Computed values

At the DD-RSH-CAM level, O_N in zinc-blende BN (remark: further charges may be stable) shows a zero phonon line (hole capture at charge 0) of 5.97 eV, a relaxation energy (hole capture at charge 0) of 0.97 eV, a mean phonon energy (hole capture at charge 0) of 92 meV, a lower bound on the Huang Rhys factor (hole capture at charge 0) of 10.5, a classical barrier to nonradiative capture (hole capture at charge 0) of 6.48 eV and an emission peak if radiative (hole capture at charge 0) of 5.00 eV.
At the hybrid DFT (HSE06) level, Te 3d5/2 core-level photoemission in La2O2Te (space group I4/mmm) shows a binding energy from the valence band top of 568.37 eV.
According to DFT (r2SCAN), CaIrO4 (space group P2_1) has a log moment slope with log volume of 0.87 and a hydrostatic bulk modulus of 113 GPa.
According to r²SCAN+U shifted to the HSE06 gap, Ca2GeMnO6 (space group P2_1/c) has a refractive index at long wavelengths of 2.26, an electronic permittivity of 5.12, a refractive index at 589 nm of 2.40, a birefringence at long wavelengths of 0.012, a birefringence at 589 nm of 0.015 and an onset of direct absorption at 1 per μm of 3.08 eV.
At the r²SCAN+SOC level, Ta3W5 (space group Im-3m) shows a density of states within about 0.4 eV of the Fermi level of 0.537 states/eV per atom.
At the DFT (r2SCAN) level, Nb3Si5C8 (space group P3m1) shows a lattice constant a of 3.183 Å, a lattice constant c of 21.59 Å, a density of 4.516 g/cm³ and a mean distance to the nearest neighbour of 1.937 Å.
At the DFT (r2SCAN) level, LiO8 (space group R-3m) shows a shear modulus of 11.2 GPa, a Young's modulus of 28.2 GPa, a Poisson ratio of 0.26, a density of 2.05 g/cm³, a hydrostatic bulk modulus of 19.0 GPa and a universal anisotropy index of 0.36.
According to r²SCAN+rVV10, an ultrathin sheet of ClOSc (space group Pmmn) (3L) has a cleavage energy of 0.2 J/m².
At the DFT (r2SCAN) level, S_O in Cu2GeO4 (space group C2/c) (1 out of 16) shows a net spin moment of the cell of 0.000 μB and a largest spin moment on one atom of 0.680 μB.
According to DFT (r2SCAN), Li19Sc4RhGa8 (space group F-43m) has a volume of 16 Å³ per atom.
According to r²SCAN + spin-orbit coupling, free carriers (electrons) in BaLi2Si (space group Pmmn) (remark: The undoped crystal's own electrons and holes change the coefficient by 10 μV/K or more up to 10²⁰ per cm³ at 300 K, up to 10²⁰ at 600 K and up to 10²⁰ at 900 K, and the second set's often at heavier doping and lower temperature too. Those values, of which some even have their sign reversed, hang on the overlap, and on giving electrons and holes the same relaxation time. r2SCAN can close a real gap. HSE06 gives these bands no gap) has a highest power factor over relaxation time (300 K) of 2.1 ×10¹⁰ W/(m K² s), a highest power factor over relaxation time (600 K) of 8.4 ×10¹⁰ W/(m K² s) and a highest power factor over relaxation time (900 K) of 19 ×10¹⁰ W/(m K² s).
At the DFT (r2SCAN) level, Hf3TiSb2 (space group Immm) shows a states at Fermi level with spin-orbit coupling of 0.36 per eV per atom.
At the DFT (r2SCAN) level, ordered Ag2Te0.75Se0.25 (space group P1) shows an electron mass (at 18° from c) of 0.13 m_e, an electron mass (at 27° from a) of 0.31 m_e and an electron mass (at 19° from [1−10]) of 0.49 m_e.
According to DFT (r2SCAN), As2O6Tl (space group P-31m) has an electron Frohlich coupling of 1.64, an electron polaron binding of 77 meV, an electron polaron mass of 0.39 m_e, a hole Frohlich coupling of 3.84, a hole polaron binding of 190 meV and a mean longitudinal polar phonon of 45 meV.
According to HSE06 + spin-orbit coupling, BaCaZnSb2 (space group Cmc21) has a undoped Seebeck coefficient with scattering by density of states (600 K) of -62 μV/K and a undoped Seebeck coefficient with scattering by density of states (900 K) of -81 μV/K.
At the r²SCAN+U shifted to the HSE06 gap level, MnO5PV (space group P-1) shows an onset of direct absorption at 1 per μm of 3.15 eV, a computed onset above band gap of 0.05 eV, an onset of direct absorption at 10 per μm of 3.97 eV, a direct absorption at 589 nm of 0.00 per μm and an efficiency of an ideal solar cell 0.5 μm thick by direct absorption of 1.7 %.
According to DFT (r2SCAN), AlInPt (space group Pnma) has a resistivity times mean free path along worst axis of 18.4 ×10⁻¹⁶ Ω m².
According to r²SCAN+rVV10, C10H10N2O4 (space group P21/c) has an elastic constant (C44) of 5.6 GPa, an elastic constant (C55) of 4.9 GPa, an elastic constant (C66) of 1.7 GPa, an elastic constant (C15) of -5.7 GPa, an elastic constant (C25) of -0.7 GPa and an elastic constant (C35) of -1.5 GPa.
At the DSH level, a neutral Ge-on-Mg antisite in Mg2GeSi2O8 (space group C2/m) (26-atom cell) shows a computed widest gap near the Fermi level of 4.279 eV and a computed gap between filled and empty levels of 4.279 eV.
According to DFT (PBEsol), Al7As3P4 (space group R3) has an electron effective mass of 0.31 electron masses.
At the DFT (r2SCAN) level, Cr3NNi (space group P2_1/m) shows a quadrupole coupling size (N) of 0.320 MHz and a highest NQR line (N) of 0.315 MHz.
According to r²SCAN+rVV10, Mn2P2Sr (space group P-3m1) has a formation energy of -1.0 eV per atom.
According to r²SCAN + spin-orbit coupling, holes in Cu2MgSe4Sn (space group P-42m) (remark: The undoped crystal's own electrons and holes change the coefficient by 10 μV/K or more up to 10²⁰ per cm³ at 300 K, up to 10²¹ at 600 K and up to 10²¹ at 900 K, and the second set's often at heavier doping and lower temperature too. Those values, of which some even have their sign reversed, hang on the overlap, and on giving electrons and holes the same relaxation time. r2SCAN can close a real gap. HSE06 gives these bands a gap of 0.40 eV) has a highest power factor over relaxation time (300 K) of 14 ×10¹⁰ W/(m K² s), a highest power factor over relaxation time (600 K) of 39 ×10¹⁰ W/(m K² s) and a highest power factor over relaxation time (900 K) of 54 ×10¹⁰ W/(m K² s).
According to PBEsol+DMFT, L10 MnPd (space group P4/mmm) has a largest lasting moment of a d shell in the paramagnet of 3.973 μB and a largest instantaneous moment of a d shell of 4.054 μB.
According to r²SCAN+U, a (0001)-oriented surface of CoF6Ru (space group R-3) (half a plane of Co termination above 3 F, from the bulk band edges) has a surface ionization energy of 7.7 eV.
At the DFT (r2SCAN) level, AlNi3Y2 (space group P6_3/mmc) shows an interband ε2 (3 eV) of 12 and an interband ε2 (5 eV) of 6.0.
At the r²SCAN+rVV10 level, Na2In2Te3S (space group C2) shows a hole mass (at 4° from a) of 0.34 m_e, a hole mass (along b) of 1.7 m_e and a hole mass (at 4° from the normal to the ab plane) of 1.9 m_e.
At the DFT (r2SCAN) level, Pd2Te (space group I4/mmm) shows a mean Bader basin volume (Pd) of 16.5 Å³ and a mean Bader basin volume (Te) of 20.5 Å³.
According to DFT (r2SCAN), Sr2ZnPN (space group P21/m) has an energy above hull of 0.0 meV/atom, a cohesive energy of 3.63 eV/atom and a density of 4.37 g/cm³.
According to DFT (r2SCAN), Ba3I2O6Se2 (space group C2/c) has a mean Bader charge (Ba) of 1.62 e, a mean Bader charge (Se) of 2.01 e, a mean Bader charge (I) of -0.75 e and a mean Bader charge (O) of -1.23 e.
According to r²SCAN+rVV10, monoclinic Bi2Se3O10 (110)/fluorite CaF2 (111) has a work of separation of 0.34 J/m², a shortest distance across of 2.18 Å and an interface dipole of 0.41 eV.
According to DFT (r2SCAN), Cu3Au-type Ir3V has a field gradient Vzz (V) of 0.00 ×10²¹ V/m².